Calculated properties

- Al2 B2 Fe3 [Cmmm]: r2SCAN+DMFT at 600 K with a fixed double counting change in resistivity ρ on lowering the assumed scattering rate from Γ to Γ/10 44 %, paramagnetic-state electron thermal conductivity at 600 K from dynamical mean-field theory 12.5 W/mK
- FeGe2 [I4/mcm]: r2SCAN+DMFT at 600 K with a fixed double counting change in resistivity ρ on lowering the assumed scattering rate from Γ to Γ/10 41 %, paramagnetic-state electron thermal conductivity at 600 K from dynamical mean-field theory 19.5 W/mK